Simulation summary

1. RuCs2Cl2Br4 (I4/mmm): SevenNet-0 (machine-learned potential) (remark: doubtful: it relaxed to a cell whose proportions differ from the given one's by over 8%) cell volume 645.3 Å³, number of formula units Z 2
2. Cu3Mn3BAs2 (P-62m): r²SCAN cell volume 119.8 Å³, number of formula units Z 1
3. ScFe2SbS5 (P21/m): r²SCAN+rVV10 cell volume (Z = 2) 408.2 Å³
4. CsRbF2 (P4/mmm): GGA-PBEsol cell volume 97.91 Å³, number of formula units Z 1
5. TiCaGeO5 (C2/c): r²SCAN cell volume 389.1 Å³, number of atoms in the cell 32
6. Ti3C2 (R3m): GFN1-xTB (tight binding) cell volume (hexagonal axes) 174.0 Å³, number of atoms in the cell 15
7. MgHg2Zn2Te5 (R3m): r²SCAN cell volume (hexagonal axes) 1940 Å³, number of formula units Z 6
8. Ta3Te4Se2 (C2/m): r²SCAN+D4 cell volume 464.0 Å³, number of atoms in the cell 18
9. Pr2O3 (P-3m1): GGA-PBEsol cell volume 72.50 Å³, number of atoms in the cell 5
10. TlK2Cl3 (Immm): HSE cell volume (Z = 2) 394.0 Å³
11. SnMoTi2 (P42/mmc): r²SCAN+rVV10 cell volume 136.3 Å³, number of formula units Z 2
12. KGaTe2 (C2/c): vdW-DF-cx cell volume 2248 Å³, number of atoms in the cell 64
13. AgGe2P3 (Cm): HSE cell volume (12 atoms) 250.8 Å³
14. NbSrO3 (P4/mbm): r²SCAN cell volume (Z = 2) 130.9 Å³
15. PbCu2Te3 (Imm2): HSE cell volume (Z = 2) 358.4 Å³
16. V2IrO6 (P42/mnm): r²SCAN cell volume (18 atoms) 180.5 Å³
17. PtLu2C (Cmcm): r²SCAN+rVV10 cell volume (Z = 4) 278.7 Å³
18. BiAg3Te3 (R-3): r²SCAN+rVV10 cell volume (hexagonal axes) 1170 Å³, number of atoms in the cell 42, volume per atom 27.85 Å³
19. RhIrCa2Si2 (P21/m): MACE-MPA-0 (machine-learned potential) cell volume (Z = 2) 239.7 Å³
20. beta-Nb2C: GGA-PBEsol cell volume (9 atoms) 123.5 Å³
21. MoVLiO6 (P21/m): r²SCAN+rVV10 cell volume (18 atoms) 206.3 Å³
22. K2AuH5 (I4mm): PET-OMat-S (machine-learned potential) cell volume 285.7 Å³, number of atoms in the cell 16, volume per atom 17.86 Å³
23. Al4Fe5Si (P4/mmm): r²SCAN (remark: doubtful: it relaxed to a cell whose proportions differ from the given one's by over 8%) cell volume 118.7 Å³, number of atoms in the cell 10
24. Cu6Y2B (Fm-3m): r²SCAN cell volume (36 atoms) 533.3 Å³, volume per atom 14.81 Å³
25. orthorhombic AgCNS: PET-OMAD-S+D3(BJ) (machine-learned potential) cell volume (Z = 4) 286.8 Å³, volume per atom 17.93 Å³
26. Hg2Pb3S5 (C2/m): GGA-PBEsol cell volume (Z = 2) 470.2 Å³
27. SnGa2Fe (P-1): r²SCAN cell volume 1527 Å³, number of formula units Z 20, volume per atom 19.09 Å³
28. Ti2CaSrO6 (I-42m): rigid-ion Morse (force field) cell volume 234.0 Å³, number of formula units Z 2
29. rock-salt InTe: MACE-MPA-0 (machine-learned potential) cell volume 249.6 Å³, number of formula units Z 4
30. Ga2Rh3Ba (P6/mmm): r²SCAN cell volume 109.8 Å³, number of atoms in the cell 6
31. BaAl4Se7 (Pc): r²SCAN cell volume 643.4 Å³, number of formula units Z 2
32. Fe2YLaI (P3m1): GGA-PBE cell volume 123.0 Å³, number of formula units Z 1, volume per atom 24.60 Å³